Crystal  Space group  System  Method  Remark  Result  experiment
Pd4Zn3Al2 intermetallic  C2/m  -  r²SCAN  -  ε″ (interband, 0.5 eV) 61; ε″ (interband, 0.75 eV) 38; ε″ (interband, 1 eV) 24; ε″ (interband, 1.25 eV) 15; ε″ (interband, 1.5 eV) 11; ε″ (interband, 2 eV) 9.1  -
Nb4GeC2As  P-6m2  -  r²SCAN  -  ⟨V_Bader⟩(Nb) 12.7 Å^3; ⟨V_Bader⟩(Ge) 20.1 Å^3; ⟨V_Bader⟩(C) 11.9 Å^3; ⟨V_Bader⟩(As) 20.1 Å^3  -
barium aluminum silicide (Ba3Al2Si2)  Immm  -  r²SCAN  -  orbital-resolved DOS at EF for Ba 5d (eV⁻¹ per Ba atom) 0.56; orbital-resolved DOS at EF for Al 3p (eV⁻¹ per Al atom) 0.26; orbital-resolved DOS at EF for Si 3p (eV⁻¹ per Si atom) 0.15  -
La2AgAuSn2  P3m1  -  r²SCAN  -  small-sphere absorption in water over the 400–700 nm range 16 μm²/μm³; small-sphere absorption in water over the 700–1350 nm range 2.3 μm²/μm³  -
Cd2Hg4S3Se3  Cm  -2.4% biaxial strain in the (100) plane  PET-MAD-S 1.6 (machine-learned potential)  -  strain energy Es 3.590 meV/atom; average in-plane stress (σxx + σyy)/2 (tensile > 0) -0.890 GPa  -
InCl  Cmcm  +0.75% biaxial strain in the (001) plane  HSE  -  theoretical minimum direct band gap 1.904 eV  -
MgTa2O6(100) [P4_2/mnm] with a Mo5Si3(100) [I4/mcm] overlayer  -  -  r²SCAN+rVV10  -  shortest nearest-neighbor distance across the interface 1.99 Å; interface dipole Δ -0.99 eV  -
rubidium gold oxide (RbAuO2)  Cmcm  electrons in the conduction band  HSE06 + SOC  -  thermopower S with 1e+18 carriers/cm³ at 900 K -784 μV/K; thermopower S with 1e+19 carriers/cm³ at 900 K -586 μV/K; thermopower S with 1e+20 carriers/cm³ at 900 K -389 μV/K; thermopower S with 1e+21 carriers/cm³ at 900 K -201 μV/K  -
calcium zirconium nitride (CaZrN2)  R-3m  temp. 600 K  r²SCAN  -  upper cut-off frequency enclosing 50% of the integrated spectral thermal conductivity κ(ω) for 100 nm grains 163 cm^-1; upper cut-off frequency enclosing 90% of the integrated spectral thermal conductivity κ(ω) for 100 nm grains 345 cm^-1  -
Ac2PH2Cl  P-3m1  -  r²SCAN  -  barycentre of the filled part of the H 1s band referenced to the valence band edge Ev -2.23 eV; Cl 3p electron count per atom (filled states) 5.3; barycentre of the filled part of the Cl 3p band referenced to the valence band edge Ev -4.72 eV  -
beta-ZrSi  -  uniaxially strained by -1.2% along [010]  HSE  -  theoretical bandgap 0.0 eV  unstrained ZrSi (B27, Pnma): band gap 0 eV (metallic, no gap)
Mg5PtAu4 intermetallic  P4/mmm  -  r²SCAN  -  NN Mg–Pt separation 2.74 Å; NN Mg–Au separation 2.83 Å  -
GaBrI2  P-1  at 2 GPa  HSE06+D3  -  lowest ω_opt(Γ) (< 0 if imaginary) 31.15 cm^-1  -
layered perovskite K2MgF4  -  hole transport  r²SCAN + SOC  The holes are so heavy that they may hop rather than move in bands, which the calculation assumes  thermopower S with 1e+18 carriers/cm³ at 900 K 949 μV/K; thermopower S with 1e+19 carriers/cm³ at 900 K 751 μV/K; thermopower S with 1e+20 carriers/cm³ at 900 K 553 μV/K; thermopower S with 1e+21 carriers/cm³ at 900 K 357 μV/K  -
Ba4O3  R-3m  -  anisotropic Eliashberg theory in r²SCAN  -  r2SCAN superconducting critical temperature from the anisotropic Eliashberg equations with any spin–orbit coupling (SOC) correction applied 0.1 K  -
Sc4Fe3Pd intermetallic  Cmmm  -  r²SCAN  -  volume 17 A^3/atom  -
a-Si-H-C (20 at.% H and 5 at.% C, balance Si, density 2.280 g/cm³)  -  -  r²SCAN+rVV10  a learned potential made the glass; the alloy has partly unmixed  isochoric specific heat capacity from harmonic phonons at 100 K 0.314 kJ/(kg K); isochoric specific heat capacity from harmonic phonons at 150 K 0.486 kJ/(kg K); isochoric specific heat capacity from harmonic phonons at 200 K 0.620 kJ/(kg K); isochoric specific heat capacity from harmonic phonons at 250 K 0.718 kJ/(kg K); isochoric specific heat capacity from harmonic phonons at room temperature 0.789 kJ/(kg K); isochoric specific heat capacity from harmonic phonons at 400 K 0.881 kJ/(kg K)  -
ZrAgZnSn intermetallic  Pmmm  -  r²SCAN  -  NN Ag–Zn separation 2.95 Å; NN Zr–Sn separation 2.95 Å  -
CaCu2Sn2 intermetallic  C2/m  -  r²SCAN  -  elastic stiffness constant C44 46.0 GPa; elastic stiffness constant C55 27.7 GPa; elastic stiffness constant C66 20.7 GPa; elastic stiffness constant C15 -2.8 GPa; elastic stiffness constant C25 10.7 GPa; elastic stiffness constant C35 -19.2 GPa  -
AuRu(PO4)2  P-1  -  r²SCAN  -  elastic stiffness constant C11 133 GPa; elastic stiffness constant C12 59.6 GPa; elastic stiffness constant C13 49.2 GPa; elastic stiffness constant C22 166 GPa; elastic stiffness constant C23 59.9 GPa; elastic stiffness constant C33 101 GPa  -
calcium tin nitride (CaSn2N2)  R-3m  -  r²SCAN+rVV10  -  single-axis rms displacement u_rms (Ca, 0 K) 0.045 Å; single-axis rms displacement u_rms (Sn, 0 K) 0.036 Å; single-axis rms displacement u_rms (N, 0 K) 0.057 Å  -
AgSeS  P2/m  -  r²SCAN  -  ε″ (interband, 0.5 eV) 14; ε″ (interband, 0.75 eV) 13; ε″ (interband, 1 eV) 6.2; ε″ (interband, 1.25 eV) 3.0; ε″ (interband, 1.5 eV) 1.9; ε″ (interband, 2 eV) 1.4  -
Ru(0001) [P6_3/mmc] with a Ta6S(001) [C2/c] overlayer  -  -  r²SCAN+rVV10  -  W_sep 5.84 J/m^2; shortest nearest-neighbor distance across the interface 2.49 Å; work function difference (Ta6S minus Ru) -1.41 eV  -
scandium ruthenium telluride (Sc6RuTe2)  P-62m  -  r²SCAN  -  orbital-resolved DOS at EF for Sc 3d (eV⁻¹ per Sc atom) 1.14; orbital-resolved DOS at EF for Ru 4d (eV⁻¹ per Ru atom) 0.63; orbital-resolved DOS at EF for Te 5s (eV⁻¹ per Te atom) 0.008; orbital-resolved DOS at EF for Te 5p (eV⁻¹ per Te atom) 0.064  -
CaNiH3BP2O10  C2/c  -  r²SCAN+U  -  elastic stiffness constant C11 174 GPa; elastic stiffness constant C12 29.8 GPa; elastic stiffness constant C13 46.8 GPa; elastic stiffness constant C22 126 GPa; elastic stiffness constant C23 61.1 GPa; elastic stiffness constant C33 168 GPa  -
ScCo5P2  Immm  -  r²SCAN  -  plasma frequency ωp 2.27 eV; rms band velocity at the Fermi level 2.02 ×10⁵ m/s; interconnect figure of merit ρλ 21.9 ×10⁻¹⁶ Ω m²; lowest plasma frequency ωp 1.92 eV; maximum plasma frequency 2.67 eV; ρλ product along the best axis 18.1 ×10⁻¹⁶ Ω m²  -
YNbSn intermetallic  P4/nmm  -  r²SCAN  -  maximum ρλ over the transport axes 46.7 ×10⁻¹⁶ Ω m²; current spin polarization 28 %  -
palladium indium antimonide (Pd9InSb2)  P4/mmm  -  r²SCAN  -  abs(CQ) for Sb 19.0 MHz; highest pure quadrupole resonance frequency of antimony 5.71 MHz  -
potassium aluminum oxide (K6AlO3)  P-1  -  GGA-PBEsol  -  total magnetic moment per atom 0.0 μB/atom  -
La2SiO4(CN2)  P2_1/c  electrons in the conduction band  r²SCAN + SOC  The electrons are so heavy that they may hop rather than move in bands, which the calculation assumes  thermopower S with 1e+18 carriers/cm³ at room temperature -782 μV/K; thermopower S with 1e+19 carriers/cm³ at room temperature -583 μV/K; thermopower S with 1e+20 carriers/cm³ at room temperature -385 μV/K; thermopower S with 1e+21 carriers/cm³ at room temperature -185 μV/K  -
ScHfP2  P4/mmm  -  GGA-PBEsol  -  volume 18 A^3/atom  -
Ti3Co20B6  Fm-3m  (111) surface  r²SCAN  -  work function 4.6 eV  -